First-principles data

According to r²SCAN+rVV10, monoclinic scandium oxide fluoride has a magnetization M of 0.0 μ_B/atom.

At the DFT (PBEsol) level, MnMoRh₂ in P4/mmm (remark: not the ground state) shows a magnetization M of 0.8 μ_B/atom.